Calculated properties

At the vdW-DF level, orthorhombic Mg2CdSnO4 in No. 25 shows a cell volume (8 atoms) of 149.2 Å³.
According to MS-B86bl, ScKTe2 in P-421m has a unit cell volume of 295.5 Å³, a number of formula units Z of 2 and a volume per atom of 36.93 Å³.
At the r²SCAN level, Hf4N3O in Cmmm shows a cell volume V (Z = 2) of 186.6 Å³.
According to r2SCAN+rVV10, V2O(PO4) in I41/amd has a cell volume (32 atoms) of 356.2 Å³.
At the r2SCAN+rVV10 level, rhombohedral KLi2Cu3As2 in No. 166 shows a unit cell volume (hexagonal axes, Z = 3) of 422.4 Å³.
At the SevenNet-0+D3(BJ) (machine-learned potential) level, orthorhombic Li2HgGeO4 in No. 20 shows a cell volume V (32 atoms) of 408.8 Å³.
At the r2SCAN+U+rVV10 level, CrZrF6 in I4/mmm shows a unit-cell volume (Z = 2) of 276.6 Å³ and a volume per atom of 17.29 Å³.
At the r²SCAN level, cubic germanium telluride shows a unit-cell volume of 213.2 Å³, a number of formula units Z of 4 and a volume per atom of 26.66 Å³.
According to r²SCAN, cubic ScMn2 in No. 227 (remark: doubtful: the run may have ended in a false, metastable or unconverged electronic or spin state) has a volume of the unit cell (24 atoms) of 339.1 Å³ and a volume per atom of 14.13 Å³.
According to r²SCAN, orthorhombic Co2Pd5Pt2Sn in No. 65 has a unit cell volume (Z = 2) of 297.6 Å³ and a volume per atom of 14.88 Å³.
At the r²SCAN level, rhombohedral AgRuO3 in No. 148 shows a cell volume V (hexagonal axes) of 381.0 Å³, a number of atoms in the cell of 30 and a volume per atom of 12.70 Å³.
According to r2SCAN+rVV10, tetragonal Rb2YBrF4 in No. 123 has a cell volume V of 158.6 Å³ and a number of formula units Z of 1.
At the LDA level, Li2Ba2SbAs in P-6m2 shows a volume of the conventional unit cell of 166.4 Å³ and a number of atoms in the cell of 6.
According to PBE, orthorhombic TiMnAl in No. 38 has a volume of the unit cell (Z = 8) of 342.0 Å³.
At the r2SCAN+U level, tetragonal Mg2ZrO4 in No. 91 shows a unit cell volume of 334.0 Å³ and a number of atoms in the cell of 28.
According to LDA, Mg3CdSe4 in P-4m2 has a conventional cell volume of 210.5 Å³ and a number of atoms in the cell of 8.
At the r2SCAN+rVV10 level, orthorhombic RbLuHf2O6 in No. 26 shows a conventional cell volume of 261.2 Å³ and a number of formula units Z of 2.
According to HSE06, In3Al2BAs6 in Cm has a conventional cell volume (Z = 2) of 570.1 Å³.
According to GFN1-xTB (tight binding), rhombohedral WSSe in No. 160 (remark: doubtful: it relaxed to a cell whose proportions differ from the given one's by over 8%) has a unit-cell volume (hexagonal axes) of 159.1 Å³ and a number of atoms in the cell of 9.
According to r2SCAN+rVV10, orthorhombic Li5ReN4 in No. 59 has a cell volume V of 212.6 Å³, a number of formula units Z of 2 and a volume per atom of 10.63 Å³.
At the PBEsol level, A15 Nb3Pt shows a unit-cell volume (8 atoms) of 134.8 Å³.
According to LDA, tetragonal CuAgHgSiTe4 in No. 82 has a cell volume of 448.4 Å³ and a number of atoms in the cell of 16.
At the MACE-MPA-0 (machine-learned potential) level, monoclinic Ca5Au2 in No. 15 shows a conventional cell volume (Z = 4) of 893.9 Å³.
According to PBEsol, orthorhombic CaNiIn2 in No. 63 has a unit cell volume of 331.7 Å³ and a number of atoms in the cell of 16.
According to r2SCANh, TmZn in Pm-3m has a unit cell volume of 42.72 Å³ and a number of atoms in the cell of 2.
At the r²SCAN level, orthorhombic MnFe2Ge3 in No. 65 shows a volume of the conventional unit cell (Z = 2) of 176.6 Å³ and a volume per atom of 14.72 Å³.
According to PBEsol, monoclinic HfVO4 in No. 12 has a volume of the conventional unit cell (Z = 4) of 308.1 Å³.
According to PET-OMat-S (machine-learned potential), CeLaCo2Si2 in P4mm has a unit cell volume of 116.2 Å³ and a number of formula units Z of 1.
According to r²SCAN, cubic Pr4Re6O19 in No. 197 has a unit cell volume (58 atoms) of 727.9 Å³ and a volume per atom of 12.55 Å³.
According to PBEsol, monoclinic Y2HfN3 in No. 12 has a unit cell volume (Z = 2) of 157.5 Å³.
At the CHGNet 0.3.0 (machine-learned potential) level, cassiterite (tin dioxide) shows a cell volume (6 atoms) of 75.57 Å³.
At the PET-OMat-S (machine-learned potential) level, Ag2CdSnS2Se2 in C2 shows a unit cell volume (16 atoms) of 431.2 Å³ and a volume per atom of 26.95 Å³.